Simulation summary

Task: estimate the r2SCAN result for the Ca-Y-In compound Ca₂YIn₉ (P4/mmm, No. 123).
Answer: cell volume per atom 25.3 Å³ per atom

Task: estimate the r2SCAN + spin-orbit coupling result for the La-Co-In compound LaCo₂In₅ (Immm, No. 71).
Answer: orbital contribution to the Co magnetic moment with spins oriented along the c axis 0.103 Bohr magnetons

Q: What does r2SCAN give for the Fe-Co-Ni compound Fe₂CoNi₈ (C2/m, No. 12)?
A: The magnetization M is 1.16 μB per atom.

Task: estimate the HSE06 result for the magnesium mercury bromide MgHgBr₂ (R3̄m, No. 166).
Answer: calculated lowest direct bandgap 3.07 eV, calculated E_gap with SO coupling 2.50 eV and calculated lowest direct bandgap including spin-orbit interaction 2.97 eV

Task: estimate the r2SCAN result for the cesium neodymium oxide CsNdO₂ (R3̄m, No. 166) (at 4 GPa).
Answer: magnetization M 0.75 μB per atom

Q: What does r2SCAN give for the Pd-Pt-Zn compound Pd₆Pt₃Zn (P2₁/m, No. 11)?
A: The cell volume per atom is 14.8 Å³ per atom.

Q: What does r2SCAN give for KSF5 (Cc)?
A: The hull distance is 9 meV/atom, the crystal binding energy relative to isolated atoms is 3.29 eV atom⁻¹ and the D_calc is 2.56 g/cm³.

Task: estimate the HSE06 result for the lanthanum cobalt nickel carbide LaCo₂NiC (P4/mmm, No. 123).
Answer: calculated Eg 0.00 eV

Task: estimate the r2SCAN+D3(BJ) result for 2H-CuAlO₂(101̄0) surface (slab thickness = 7.4 Å).
Answer: surface energy γ 1.42 J/m²

Q: What does r2SCAN with HSE06 band edges give for largely disordered BePt on amorphous ZrO2 with 7 O/nm² between them (remark: a learned potential made the glass; doubtful)?
A: The hole injection barrier is 3.22 eV.

Q: What does r2SCAN+rVV10 with HSE06 band edges give for a Sr_{Ag} center in barium silver scandium selenide BaAgScSe₃ (P2₁/m, No. 11) (at the defect's most favorable μ limit)?
A: The formation energy in the +1 charge state with the Fermi level at the valence band maximum is 2.10 eV and the formation energy in the 0 charge state with the Fermi level at the valence band maximum is 3.49 eV.

Q: What does r2SCAN give for Mg2ZnSi (Amm2)?
A: The average imaginary part of the interband relative permittivity (800–2500 nm) is 9.4.